| formula | symmetry | functional | remark | result |
|---|---|---|---|---|
| PtCoF6 | R-3, rhombohedral | HSE | - | ε_∞ 2.96; refr. index 1.72; birefringence 0.043; sub-bandgap reflectance 0.070; electronic contribution to the polarizability 9.31 Å³ per formula unit |
| AgRhF5 | C2/c | HSE | - | ε_∞ 8.96; refr. index 2.99; birefringence 2.570; sub-bandgap reflectance 0.249; electronic contribution to the polarizability 16.9 Å³ per formula unit |
| ScAs3S6 | P21/m, monoclinic | r²SCAN and r²SCAN+rVV10 | has imaginary modes | ε_∞ 9.68; refr. index 3.11; birefringence 0.715; sub-bandgap reflectance 0.264; electronic contribution to the polarizability 38.2 Å³ per formula unit; maximum polar-mode LO frequency ω_LO 393 cm^-1 |
| monoclinic SrC2 | - | r²SCAN | - | ε_∞ 3.36; lattice contribution to the static dielectric constant 5.13; refr. index 1.83; birefringence 0.086; sub-bandgap reflectance 0.086; electronic contribution to the polarizability 6.07 Å³ per formula unit |
| Ca2BiVO6 | Cmc21 | HSE | - | ε_∞ 3.67; refr. index 1.92; birefringence 0.156; sub-bandgap reflectance 0.099; electronic contribution to the polarizability 16.5 Å³ per formula unit |
| NbTlO3 | Fd-3m, cubic | HSE | - | ε_∞ 6.37; min. optical phonon freq. (Γ point) -140 cm^-1; ω_max(Γ) with LO–TO splitting 849 cm^-1 |
| Li2B3O4F3 | P212121, orthorhombic | HSE | - | ε_∞ 1.99; refr. index 1.41; birefringence 0.077; sub-bandgap reflectance 0.029; electronic contribution to the polarizability 7.70 Å³ per formula unit |
| Ti4Ca3SrO12 | Pm, monoclinic | HSE | - | ε_∞ 5.01; refr. index 2.24; birefringence 0.013; sub-bandgap reflectance 0.146; electronic contribution to the polarizability 31.1 Å³ per formula unit |
| Cr2P4O13 | P21/c, monoclinic | r²SCAN+U and HSE06 | - | ε_∞ 2.88; lattice contribution to the static dielectric constant 3.16; refr. index 1.70; birefringence 0.034; sub-bandgap reflectance 0.067; electronic contribution to the polarizability 20.8 Å³ per formula unit |
| CoSr2O2Cl2 | I4/mmm, tetragonal | HSE | - | ε_∞ 3.51; refr. index 1.87; birefringence 0.038; sub-bandgap reflectance 0.093; electronic contribution to the polarizability 13.6 Å³ per formula unit |
| Ta7Li3O19 | P63/m, hexagonal | HSE | - | ε_∞ 4.58; refr. index 2.14; birefringence 0.033; sub-bandgap reflectance 0.132; electronic contribution to the polarizability 43.7 Å³ per formula unit |
| Ba4B2ON4 | Cmce, orthorhombic | HSE | - | ε_∞ 4.05; refr. index 2.01; birefringence 0.049; sub-bandgap reflectance 0.113; electronic contribution to the polarizability 25.4 Å³ per formula unit |